When Pd2Si (palladium silicide) (P-62m) is calculated with OFR2, the average DOS within approximately ±0.4 eV of the Fermi level is 0.222 states/eV per atom.

We ran rMS-RPBEl on the cobalt zinc germanide Co2ZnGe (Cmmm) and found that its average DOS within approximately ±0.4 eV of the Fermi level is 0.602 states/eV per atom.

We ran OFR2 on GaBPSb (Cm) and found that its average DOS within approximately ±0.4 eV of the Fermi level is 0.066 states/eV per atom.

When a Cd dopant on a Mg site in BaMg2Ag4 intermetallic (I4/mmm) (1 in 8) is calculated with DFT (PBEsol), the average DOS within approximately ±0.4 eV of the Fermi level is 0.380 states/eV per atom.